Gd₃Si₅ (space group P6̄2m, #189)
functional: DFT (PBE)
unit cell volume (8 atoms): 162.7 Å³

FeCoNi (space group Imm2, #44)
functional: MEAM (force field)
unit cell volume (Z = 2): 68.19 Å³
volume per atom: 11.36 Å³

Ti3VRu8Ni4 (space group I4/mmm)
functional: DFT (PBEsol)
volume of the unit cell (Z = 2): 409.6 Å³
volume per atom: 12.80 Å³

Mn2HF3 (space group P-3m1)
functional: r²SCAN+U
volume of the conventional unit cell: 154.8 Å³
number of formula units Z: 2

MgSnAsSb (space group R3m, #160)
functional: DFT (r2SCAN)
unit cell volume (hexagonal axes, 12 atoms): 371.2 Å³

Sc₂NbSi₂ (space group P4/mbm, #127)
functional: DFT (r2SCAN)
unit cell volume: 179.5 Å³
number of formula units Z: 2

ZrNbTa₂Si₂ (space group P4mm, #99)
functional: GAM
conventional cell volume: 100.6 Å³
number of atoms in the cell: 6

Rh₂AlGa (space group P2₁, #4)
functional: DFT (r2SCAN)
unit cell volume: 110.9 Å³
number of formula units Z: 2

NdFe₂Si₂ (space group I4/mmm, #139)
functional: DFT (PBEsol)
unit cell volume: 148.4 Å³
number of formula units Z: 2

Rb2Ba4Sn7Sb2O24 (space group P-1)
functional: DFT (r2SCAN)
cell volume: 643.5 Å³
number of formula units Z: 1

Rb₂SnF₆ (space group P3̄m1, #164)
functional: PW91
conventional cell volume (Z = 1): 161.7 Å³

CaRu₂GeAs (space group I4mm, #107)
functional: SCAN+rVV10
conventional cell volume: 176.3 Å³
number of atoms in the cell: 10
volume per atom: 17.63 Å³

ScHfPtZn (space group P4mm, #99)
functional: AM05
unit cell volume (Z = 1): 70.05 Å³

BaV3O8 (space group C2/m)
functional: DFT (r2SCAN)
cell volume V (Z = 2): 363.1 Å³

cubic Mg₂Ge
functional: rMS-RPBEl
volume of the conventional unit cell (12 atoms): 266.8 Å³
volume per atom: 22.24 Å³

vacancy-ordered double perovskite Cs2TeCl6 (space group Fm-3m)
functional: DFT (PBEsol)
unit cell volume: 1136 Å³
number of atoms in the cell: 36

GaONCl₄ (space group P1, #1)
functional: r²SCAN+D4
volume of the unit cell: 176.3 Å³
number of formula units Z: 1
volume per atom: 25.18 Å³

AlNb₄ (space group C2/m, #12)
functional: HSEsol
volume of the unit cell: 171.2 Å³
number of atoms in the cell: 10

LiSr₂Sn₃ (space group Cmcm, #63)
functional: r²SCAN+rVV10
unit cell volume: 773.3 Å³
number of formula units Z: 4
volume per atom: 32.22 Å³

TiRuAl4 (space group Amm2)
functional: DFT (PBEsol)
volume of the conventional unit cell: 177.0 Å³
number of atoms in the cell: 12

RbAgSnBi2 (space group Pmc21)
functional: DFT (r2SCAN)
conventional cell volume: 685.6 Å³
number of atoms in the cell: 20
volume per atom: 34.28 Å³

AlGaNP (space group P1, #1)
functional: PET-MAD-S 1.6 (machine-learned potential)
cell volume V (12 atoms): 181.9 Å³
volume per atom: 15.16 Å³

Cu₂CdSiS₄ (space group I4̄2m, #121)
functional: r²SCANh
volume of the unit cell: 305.4 Å³
number of formula units Z: 2

Fe₁₅Ni (space group R3̄m, #166)
functional: DFT (r2SCAN)
volume of the unit cell (hexagonal axes, 48 atoms): 559.2 Å³
volume per atom: 11.65 Å³